Cs2PtBi2 [Cmcm], keeping the Cs2PtSb2 lattice by DFT-PBEsol (remark: doubtful: the gap is so narrow that the bands may be inverted) → harmonic mean of the directional hole effective masses 1.572 m0
Sc2AlGaN4 [Pm], under an applied pressure of 20 GPa by SCAN+rVV10 → harmonic mean of the directional hole effective masses 0.443 m0
Li2NbAsO6 [R-3] by optPBE-vdW → harmonic mean of the directional hole effective masses 2.167 m0
BeCd5Se2Te4 [P3m1] by DFT-PBEsol (remark: doubtful: the gap is so narrow that the bands may be inverted) → harmonic mean of the directional hole effective masses 0.175 m0
Mg2SnS3O [Cm] by DFT-PBEsol → harmonic mean of the directional hole effective masses 0.464 m0, G_VRH 14.55 GPa, E_VRH 39.12 GPa, νH 0.344, aggregate compressional wave velocity VP 4.437 km/s
Fr2KScCl6 [Fm-3m] by AK13 (remark: doubtful) → harmonic mean of the directional hole effective masses 6.101 m0
LiNa2CuO2 [I4/mmm] by TASK (remark: doubtful) → harmonic mean of the directional hole effective masses 3.203 m0
Sr2NbN3 [C2/c], biaxially strained by +2% in the (001) plane by DFT-r2SCAN (remark: doubtful) → harmonic mean of the directional hole effective masses 2.327 m0
zirconium molybdate [P-3m1] by TM → harmonic mean of the directional hole effective masses 3.225 m0
PbSi5C6 [C222] by DFT-r2SCAN → harmonic mean of the directional hole effective masses 0.489 m0, G_VRH 165.6 GPa, E_VRH 390.1 GPa, νH 0.178, aggregate compressional wave velocity VP 9.102 km/s
RbYbO2 [R-3m] by DFT-HSE06 (remark: doubtful) → harmonic mean of the directional hole effective masses 0.959 m0
ZrAuGa [F-43m] by r2SCAN-L (remark: doubtful) → harmonic mean of the directional hole effective masses 0.589 m0
Na3AuTe2 [I4132], keeping the Ag3AuTe2 lattice by DFT-PBEsol (remark: doubtful) → harmonic mean of the directional hole effective masses 0.940 m0
MgZn4S2Se3 [R3m] by DFT-PBEsol → harmonic mean of the directional hole effective masses 0.319 m0
Ba4SSe3 [Cmmm] by DFT-r2SCAN → harmonic mean of the directional hole effective masses 0.552 m0, G_VRH 23.61 GPa, E_VRH 59.24 GPa, νH 0.255, aggregate compressional wave velocity VP 3.886 km/s
LaTaN2O [Fmmm], -1.5% [100] uniaxial strain by DFT-r2SCAN → harmonic mean of the directional hole effective masses 0.316 m0, E_strain 3.532 meV/atom, uniaxial tensile stress (negative in compression) -5.586 GPa